{"formula": "FeIn2AlO6", "sg": "R3", "xc": "r²SCAN+U", "vibrational free energy (50 K) [meV/atom]": 69, "vibrational free energy (100 K) [meV/atom]": 68, "vibrational free energy (200 K) [meV/atom]": 60, "vibrational free energy (298 K) [meV/atom]": 46, "vibrational free energy (600 K) [meV/atom]": -34, "vibrational free energy (1000 K) [meV/atom]": -195}
{"formula": "Pt1 S4 Sn1", "sg": "P2/m, No. 10", "xc": "r²SCAN+rVV10", "vibrational free energy (50 K) [meV/atom]": 43, "vibrational free energy (100 K) [meV/atom]": 41, "vibrational free energy (200 K) [meV/atom]": 28, "vibrational free energy (298 K) [meV/atom]": 5, "vibrational free energy (600 K) [meV/atom]": -106, "vibrational free energy (1000 K) [meV/atom]": -312}
{"formula": "Cs1 Ga1 S3", "sg": "P2₁/c, No. 14", "xc": "r²SCAN+rVV10", "vibrational free energy (50 K) [meV/atom]": 34, "vibrational free energy (100 K) [meV/atom]": 28, "vibrational free energy (200 K) [meV/atom]": 5, "vibrational free energy (298 K) [meV/atom]": -28, "vibrational free energy (600 K) [meV/atom]": -171, "vibrational free energy (1000 K) [meV/atom]": -420}
{"formula": "Mo1 O6 Sr2 W1", "sg": "P2₁/c, No. 14", "xc": "r²SCAN+U", "vibrational free energy (50 K) [meV/atom]": 58, "vibrational free energy (100 K) [meV/atom]": 56, "vibrational free energy (200 K) [meV/atom]": 45, "vibrational free energy (298 K) [meV/atom]": 26, "vibrational free energy (600 K) [meV/atom]": -71, "vibrational free energy (1000 K) [meV/atom]": -256}
{"formula": "Be12 Cr1", "sg": "I4/mmm, No. 139", "xc": "DFT-r2SCAN", "vibrational free energy (50 K) [meV/atom]": 93, "vibrational free energy (100 K) [meV/atom]": 93, "vibrational free energy (200 K) [meV/atom]": 90, "vibrational free energy (298 K) [meV/atom]": 82, "vibrational free energy (600 K) [meV/atom]": 28, "vibrational free energy (1000 K) [meV/atom]": -97}
{"formula": "vanthoffite Na₆Mg(SO₄)₄", "xc": "DFT-r2SCAN", "vibrational free energy (50 K) [meV/atom]": 84, "vibrational free energy (100 K) [meV/atom]": 82, "vibrational free energy (200 K) [meV/atom]": 72, "vibrational free energy (298 K) [meV/atom]": 55, "vibrational free energy (600 K) [meV/atom]": -31, "vibrational free energy (1000 K) [meV/atom]": -197}
{"formula": "H6 Na3 Rh1", "sg": "Pnma, No. 62", "xc": "DFT-r2SCAN", "vibrational free energy (50 K) [meV/atom]": 129, "vibrational free energy (100 K) [meV/atom]": 127, "vibrational free energy (200 K) [meV/atom]": 118, "vibrational free energy (298 K) [meV/atom]": 104, "vibrational free energy (600 K) [meV/atom]": 32, "vibrational free energy (1000 K) [meV/atom]": -108}
{"formula": "Ba2 Ni1 S5 Zr1", "sg": "Cmc2₁, No. 36", "xc": "r²SCAN+rVV10", "vibrational free energy (50 K) [meV/atom]": 33, "vibrational free energy (100 K) [meV/atom]": 29, "vibrational free energy (200 K) [meV/atom]": 10, "vibrational free energy (298 K) [meV/atom]": -20, "vibrational free energy (600 K) [meV/atom]": -153, "vibrational free energy (1000 K) [meV/atom]": -389}
{"formula": "Al1 Cu1", "sg": "C2/m, No. 12", "xc": "DFT-r2SCAN", "vibrational free energy (50 K) [meV/atom]": 38, "vibrational free energy (100 K) [meV/atom]": 36, "vibrational free energy (200 K) [meV/atom]": 21, "vibrational free energy (298 K) [meV/atom]": -4, "vibrational free energy (600 K) [meV/atom]": -121, "vibrational free energy (1000 K) [meV/atom]": -336}
{"formula": "Bi2 Ca2 Mg1", "sg": "Cmc2₁, No. 36", "xc": "r²SCAN+rVV10", "vibrational free energy (50 K) [meV/atom]": 23, "vibrational free energy (100 K) [meV/atom]": 16, "vibrational free energy (200 K) [meV/atom]": -10, "vibrational free energy (298 K) [meV/atom]": -48, "vibrational free energy (600 K) [meV/atom]": -208, "vibrational free energy (1000 K) [meV/atom]": -479}
{"formula": "Mg10Si3O14F4", "sg": "Pnnm", "xc": "DFT-r2SCAN", "vibrational free energy (50 K) [meV/atom]": 81, "vibrational free energy (100 K) [meV/atom]": 81, "vibrational free energy (200 K) [meV/atom]": 76, "vibrational free energy (298 K) [meV/atom]": 66, "vibrational free energy (600 K) [meV/atom]": -1, "vibrational free energy (1000 K) [meV/atom]": -142}
{"formula": "Hg2 Rh1", "sg": "P4/mmm, No. 123", "xc": "DFT-r2SCAN", "vibrational free energy (50 K) [meV/atom]": 18, "vibrational free energy (100 K) [meV/atom]": 10, "vibrational free energy (200 K) [meV/atom]": -20, "vibrational free energy (298 K) [meV/atom]": -62, "vibrational free energy (600 K) [meV/atom]": -235, "vibrational free energy (1000 K) [meV/atom]": -524}